Simulation summary

Th7Te12 (P-6); r2SCAN+rVV10; density of states at the Fermi level with spin-orbit coupling: 0.28 per eV per atom
AgSn2TeSe3 (R-3m), neutral antisite Te on the Sn sublattice (next to 6 Se), 28-atom cell; PBEsol; N(E) within ~0.4 eV of E_F: 0.379 states/eV per atom
Ni5FeCo4 (P4/mmm), on the lattice of Mn5FeCo4; r2SCAN; N(E) within ~0.2 eV of E_F: 1.090 states/eV per atom; spin polarization near the Fermi level: -73.57 %; C11: 146.2 GPa; C12: 153.5 GPa; C13: 150.9 GPa; C33: 160.0 GPa
Mn(NO3)2 (Pa-3); r2SCAN+U; maximum altermagnetic splitting ΔE_max: 0.02 eV; average altermagnetic spin splitting: 0.006 eV; altermagnetic (AM) stabilisation energy ΔE = min(E_non-AM) − min(E_AM): 0.0 meV per magnetic atom
TaMnCo4 (F-43m); r2SCAN; modulus of rigidity (G): 82 GPa; elastic modulus: 216 GPa
Sr2Au3GaSn4 (P-4m2); r2SCAN; density of states at the Fermi level with spin-orbit coupling: 0.31 per eV per atom
Ta4Fe2NiPtSn4 (I-4); MACE-MPA-0 (machine-learned potential); K_0: 195 GPa
Co2GaAl (P4/mmm), (110) surface; r2SCAN (remark: on (110), N next to Al and Co, H to Co); energy barrier for NH3 dissociation from the molecularly adsorbed state (r²SCAN): 1.08 eV; NH3 dissociation barrier starting from the gas-phase molecule at the r2SCAN level: 0.40 eV; E_ads(dissociated NH3, adjacent fragments, r2SCAN): -0.49 eV; r2SCAN TS energy for NH3 dissociation relative to the gas-phase molecule and clean surface: 0.4 eV
SrUHfS6 (P-31c); r2SCAN+rVV10; shortest Hf–S bond length: 2.53 angstrom; shortest U–S bond length: 2.55 angstrom; shortest Sr–S bond length: 2.99 angstrom
BiCrF6 (R-3), neutral Li interstitial, 32-atom cell; r2SCAN; total spin magnetic moment of the cell: 13 μ_B; highest spin moment of any atom: 2.731 μ_B
Ac2BiIrO8 (P-1); r2SCAN; mean Bader basin volume V_Bader of Bi: 14.2 Å3; mean Bader basin volume V_Bader of Ac: 22.3 Å3; mean Bader basin volume V_Bader of Ir: 11.1 Å3; mean Bader basin volume V_Bader of O: 15.5 Å3
chalcopyrite CuGaS2, gallium 2p core state, reference: gallium, in space group 64; r2SCAN; core-level-to-VBM binding energy difference: 1117.57 eV; ΔBE: 1.17 eV; initial-state shift: 0.28 eV; core-hole screening contribution to the binding energy shift: 0.88 eV
Tl3I2Br (Immm); r2SCAN+rVV10; splitting of the top two valence bands: 0.49 eV
non-crystalline Si36.36N18.18O45.45, Zr dopant on a Si site, mean over sites; HSE06 (remark: this method missed its lab check in oxides; a learned potential made the glass; HSE06 spreads holes too much in silica; only 3 of 6 sites gave a value); vertical CTL (-1 → 0) vs. VBM: 3.59 eV; vertical (Franck–Condon) -1 → 0 transition level below the CBM: 1.96 eV
IrBi3 (Im-3); r2SCAN+rVV10; K_0: 90 GPa
Au5Ag2 (C2/c), (001) slab, 14.9 Å film; HSE06; work function: 4.60 eV